First-principles data

NaCa5Cr4Si5O20(AsO4) (space group I-4c2, no. 120) | r2SCAN+U | cell volume (160 atoms) 1742 Å³
NiPdOSe (space group Cm) | LDA | conventional cell volume 107.4 Å³ | number of atoms in the cell 8 | volume per atom 13.43 Å³
Li2MgTa2Nb2O8 (space group Pm, no. 6) | r²SCAN | cell volume (15 atoms) 153.6 Å³
Ga3Al2N4P (space group Cm, no. 8) | SevenNet-l3i5 (machine-learned potential) | unit cell volume 251.3 Å³ | number of formula units Z 2
Cs3Bi (space group Pm-3m, no. 221) | r²SCAN | volume of the unit cell 462.6 Å³ | number of formula units Z 1
Pb2ZrTaO6 (space group R3m, no. 160) | rSCAN | unit cell volume (hexagonal axes) 417.0 Å³ | number of formula units Z 3
Li3BaP2 (space group C2/m) | r2SCAN+rVV10 | cell volume V 467.5 Å³ | number of atoms in the cell 24
cubic BaPbO3 (space group Pm-3m) | TM | volume of the conventional unit cell (5 atoms) 79.94 Å³
CsGeBr3 (space group Amm2) | r²SCAN | cell volume (10 atoms) 358.9 Å³
V3MoN4 (space group P-6m2) | LAK | volume of the conventional unit cell (8 atoms) 73.36 Å³
Ni4ZnAl2Ge (space group I4/mmm, no. 139) | r²SCAN | unit cell volume (Z = 2) 188.3 Å³
RaHgTe2 (space group I4/mcm, no. 140) | r2SCAN+rVV10 | volume of the unit cell 555.0 Å³ | number of formula units Z 4
HfTiI8 (space group P2, no. 3) | PBE+D3(BJ) | conventional cell volume 380.3 Å³ | number of formula units Z 1
Pb2ZrSnO6 (space group P4/mmm, no. 123) | PBE | conventional cell volume (10 atoms) 143.7 Å³
Ag3In3SnSb (space group Pmm2, no. 25) | PBEsol | cell volume V (Z = 1) 184.0 Å³
wurtzite CdO (space group P63mc, no. 186) | WC | conventional cell volume (4 atoms) 64.86 Å³
FeSbO3 (space group Pcca) | r2SCAN+rVV10 | unit cell volume (20 atoms) 271.0 Å³
CsRb2InBr4 (space group P2/m, no. 10) | PET-MAD-S 1.6 (machine-learned potential) | volume of the conventional unit cell 335.9 Å³ | number of formula units Z 1
IrCo2Si6 (space group Immm, no. 71) | PET-OMat-S (machine-learned potential) | unit-cell volume 248.8 Å³ | number of formula units Z 2 | volume per atom 13.82 Å³
BaPb3SeS3 (space group I4/mmm) | SevenNet-0 (machine-learned potential) | volume of the unit cell (32 atoms) 946.3 Å³
HfZr2Ni3Al3 (space group Amm2, no. 38) | MACE-MPA-0 (machine-learned potential) | unit cell volume (Z = 2) 286.2 Å³
TiTaCr4 (space group F-43m) | r²SCAN | volume of the conventional unit cell 322.2 Å³ | number of atoms in the cell 24
pyrite-type SiP2 | LDA | cell volume V (Z = 4) 181.7 Å³
ZnAg2Mn2O6 (space group R-3, no. 148) | PET-OMat-S (machine-learned potential) | conventional cell volume (hexagonal axes) 399.7 Å³ | number of atoms in the cell 33
Ag5Au3 (space group P2/m, no. 10) | HSE06 | unit cell volume (8 atoms) 140.8 Å³
Ni3ZnB (space group Pm-3m, no. 221) | r²SCAN | cell volume (Z = 1) 53.65 Å³
KH2At (space group P21/m, no. 11) | r2SCAN+rVV10 | unit cell volume (8 atoms) 239.0 Å³
Mn2Ir (space group Cmmm) | r²SCAN | unit cell volume 165.5 Å³ | number of formula units Z 4
SnPN3 (space group Amm2, no. 38) | LDA | unit cell volume (Z = 2) 136.7 Å³
LaHf2Ir2 (space group I4/mmm, no. 139) | r²SCAN | unit cell volume 224.2 Å³ | number of formula units Z 2
Zn4SnGeSi2As8 (space group P1, no. 1) | PBEsol | volume of the unit cell 363.4 Å³ | number of atoms in the cell 16
Mg3HgSe4 (space group R-3m, no. 166) | LDA | volume of the unit cell (hexagonal axes) 501.1 Å³ | number of formula units Z 3